Formula & Space group & Functional & Result \\
\hline
In3Ga2N5 & Cm & GFN1-xTB (tight binding) & volume of the conventional unit cell (20 atoms) 306.5 Å³; volume per atom 15.32 Å³ \\
CsRbAgSbCl6 & F-43m & DFT-LDA & volume of the conventional unit cell 1112 Å³; number of atoms in the cell 40 \\
ζ′-Au$_5$Sn & - & GGA-PBEsol & volume of the conventional unit cell (hexagonal axes, Z = 3) 321.8 Å³; volume per atom 17.88 Å³ \\
zinc tungstate & P2/c, #13 & DFT-LDA & volume of the conventional unit cell (12 atoms) 127.6 Å³ \\
Cu-Au-Al compound Cu$_2$Au$_3$Al$_2$ & Immm, #71 & r²SCAN & volume of the conventional unit cell 209.6 Å³; number of atoms in the cell 14 \\
Cd1 Cl1 Li1 Se1 & R3m, #160 & PET-OMAD-S (machine-learned potential) & volume of the conventional unit cell (hexagonal axes) 304.6 Å³; number of atoms in the cell 12 \\
Mo-Co compound MoCo$_3$ & P$\bar{6}$m2, #187 & rVV10 & volume of the conventional unit cell (Z = 1) 49.75 Å³ \\
iron niobium chloride (FeNbCl$_6$) & P$\bar{1}$, #2 & r2SCAN+U & volume of the conventional unit cell 185.4 Å³; number of atoms in the cell 8 \\
Cu3Sn & P63/mmc & r²SCAN & volume of the conventional unit cell (8 atoms) 112.4 Å³ \\
hexagonal tantalum disilicide & - & r²SCAN & volume of the conventional unit cell (9 atoms) 129.9 Å³ \\
Ta2NbGe6 & C222 & GGA-PBEsol & volume of the conventional unit cell (Z = 2) 285.1 Å³ \\
Ta-Ni-Al compound TaNi$_2$Al & P4/mmm, #123 & r²SCAN & volume of the conventional unit cell 51.40 Å³; number of formula units Z 1 \\
L21 VFe$_2$Si & - & GGA-PBEsol & volume of the conventional unit cell 171.9 Å³; number of formula units Z 4 \\
Ge1 Mg1 Se3 Zn1 & P3m1, #156 & HSE & volume of the conventional unit cell (Z = 1) 123.6 Å³; volume per atom 20.60 Å³ \\
potassium magnesium titanium telluride (K$_2$MgTiTe$_4$) & I$\bar{4}$2m, #121 & r²SCAN & volume of the conventional unit cell 546.9 Å³; number of formula units Z 2 \\
delta′-LiAl$_3$ & Pm$\bar{3}$m, #221 & r²SCAN & volume of the conventional unit cell 64.04 Å³; number of formula units Z 1 \\
Ta-Ru-Co-Pt compound TaRuCoPt & P2/m, #10 & r²SCAN & volume of the conventional unit cell (Z = 1) 55.68 Å³ \\
scandium technetium platinum antimonide (Sc$_3$TcPt$_2$Sb$_3$) & Imm2, #44 & r2SCAN+rVV10 & volume of the conventional unit cell 383.6 Å³; number of formula units Z 2 \\
titanium arsenide (Ti$_3$As$_4$) & Pnma, #62 & GGA-PBEsol & volume of the conventional unit cell 495.0 Å³; number of formula units Z 4 \\
inverse perovskite La$_3$InO & - & GGA-PBEsol & volume of the conventional unit cell (5 atoms) 125.9 Å³ \\
Cd2 K2 O7 Si2 & P$\bar{3}$1m, #162 & r²SCAN & volume of the conventional unit cell 169.4 Å³; number of formula units Z 1 \\
V4OF6 & P4/mmm & r2SCAN+U & volume of the conventional unit cell 136.9 Å³; number of atoms in the cell 11; volume per atom 12.45 Å³ \\
Al4P2AsSb & I-4 & GFN1-xTB (tight binding) & volume of the conventional unit cell 353.8 Å³; number of atoms in the cell 16 \\
Sc2 Se1 Si1 & R$\bar{3}$m, #166 & MACE-MPA-0 (machine-learned potential) & volume of the conventional unit cell (hexagonal axes, Z = 3) 246.0 Å³ \\